Calculated properties

corundum (aluminium oxide), Zr_Al-Zr_Al associate by HSE06 -> net spin magnetic moment ms at defect charge +2 0 μ_B, net spin magnetic moment ms at defect charge +1 1 μ_B, net spin magnetic moment ms at defect charge -1 1 μ_B, net spin magnetic moment ms at defect charge -2 0 μ_B
beta-gallia (C2/m, No. 12), In_Ga-Ga_i associate by HSE06 -> net spin magnetic moment ms at defect charge +3 0 μ_B, net spin magnetic moment ms at defect charge +1 0 μ_B